r²SCAN gives La2MgSn [P4/mmm] a stiffness coefficient c$_{11}$ of 87.8 GPa, a stiffness coefficient c$_{12}$ of 2.2 GPa, a stiffness coefficient c$_{13}$ of 42.7 GPa, a stiffness coefficient c$_{33}$ of 67.0 GPa, a stiffness coefficient c$_{44}$ of 39.2 GPa and a stiffness coefficient c$_{66}$ of 15.1 GPa.

r²SCAN gives Sr3Rh2Sn4 [C2/m] a stiffness coefficient c$_{44}$ of 27.9 GPa, a stiffness coefficient c$_{55}$ of 20.6 GPa, a stiffness coefficient c$_{66}$ of 33.6 GPa, a stiffness coefficient c$_{15}$ of 5.1 GPa, a stiffness coefficient c$_{25}$ of 2.5 GPa and a stiffness coefficient c$_{35}$ of -8.0 GPa.

r²SCAN gives orthorhombic Zn$_{2}$RuY$_{3}$ [Cmmm, orthorhombic] a stiffness coefficient c$_{44}$ of 41.5 GPa, a stiffness coefficient c$_{55}$ of 42.2 GPa and a stiffness coefficient c$_{66}$ of 33.3 GPa.

r²SCAN predicts that monoclinic Gd$_{2}$Si$_{2}$O$_{7}$ [C2/m, monoclinic] has a stiffness coefficient c$_{11}$ of 303 GPa, a stiffness coefficient c$_{12}$ of 89.9 GPa, a stiffness coefficient c$_{13}$ of 108 GPa, a stiffness coefficient c$_{22}$ of 189 GPa, a stiffness coefficient c$_{23}$ of 118 GPa and a stiffness coefficient c$_{33}$ of 188 GPa.

r²SCAN+U predicts that cubic FeMg$_{6}$O$_{8}$ [Fm$\bar{3}$m, cubic] has a stiffness coefficient c$_{11}$ of 280 GPa, a stiffness coefficient c$_{12}$ of 89.7 GPa and a stiffness coefficient c$_{44}$ of 125 GPa.

r²SCAN predicts that monoclinic CdK$_{2}$P$_{2}$O$_{7}$ [C2/c, monoclinic] has a stiffness coefficient c$_{11}$ of 112 GPa, a stiffness coefficient c$_{12}$ of 48.3 GPa, a stiffness coefficient c$_{13}$ of 37.7 GPa, a stiffness coefficient c$_{22}$ of 105 GPa, a stiffness coefficient c$_{23}$ of 25.9 GPa and a stiffness coefficient c$_{33}$ of 102 GPa.

r²SCAN gives orthorhombic CoCeSi$_{2}$ [Cmcm, orthorhombic] a stiffness coefficient c$_{11}$ of 181 GPa, a stiffness coefficient c$_{12}$ of 78.9 GPa, a stiffness coefficient c$_{13}$ of 52.6 GPa, a stiffness coefficient c$_{22}$ of 236 GPa, a stiffness coefficient c$_{23}$ of 88.8 GPa and a stiffness coefficient c$_{33}$ of 229 GPa.

r²SCAN+rVV10 gives triclinic C$_{18}$H$_{8}$CuF$_{4}$N$_{2}$O$_{4}$ [P$\bar{1}$, triclinic] a stiffness coefficient c$_{45}$ of 4.2 GPa, a stiffness coefficient c$_{46}$ of -1.1 GPa and a stiffness coefficient c$_{56}$ of -1.0 GPa.

r²SCAN predicts that monoclinic SnNi$_{2}$Y$_{4}$Ge$_{4}$ [C2/m, monoclinic] has a stiffness coefficient c$_{44}$ of 62.5 GPa, a stiffness coefficient c$_{55}$ of 43.3 GPa, a stiffness coefficient c$_{66}$ of 56.5 GPa, a stiffness coefficient c$_{15}$ of -9.3 GPa, a stiffness coefficient c$_{25}$ of 0.0 GPa and a stiffness coefficient c$_{35}$ of 4.0 GPa.

r²SCAN+rVV10 gives triclinic C$_{18}$H$_{20}$N$_{4}$NiO$_{6}$ [P$\bar{1}$, triclinic] a stiffness coefficient c$_{11}$ of 31.6 GPa, a stiffness coefficient c$_{12}$ of 18.1 GPa, a stiffness coefficient c$_{13}$ of 18.9 GPa, a stiffness coefficient c$_{22}$ of 55.0 GPa, a stiffness coefficient c$_{23}$ of 16.6 GPa and a stiffness coefficient c$_{33}$ of 49.5 GPa.

r²SCAN gives trigonal Ti$_{2}$HfBa$_{3}$O$_{9}$ [P$\bar{3}$m1, trigonal] a stiffness coefficient c$_{11}$ of 332 GPa, a stiffness coefficient c$_{12}$ of 102 GPa, a stiffness coefficient c$_{13}$ of 97.1 GPa, a stiffness coefficient c$_{33}$ of 333 GPa, a stiffness coefficient c$_{44}$ of 111 GPa and a stiffness coefficient c$_{14}$ of 6.2 GPa.

r²SCAN predicts that tetragonal In$_{2}$Pr$_{2}$BaO$_{7}$ [P4$_{2}$/mnm, tetragonal] has a stiffness coefficient c$_{11}$ of 212 GPa, a stiffness coefficient c$_{12}$ of 101 GPa, a stiffness coefficient c$_{13}$ of 104 GPa, a stiffness coefficient c$_{33}$ of 203 GPa, a stiffness coefficient c$_{44}$ of 63.9 GPa and a stiffness coefficient c$_{66}$ of 63.8 GPa.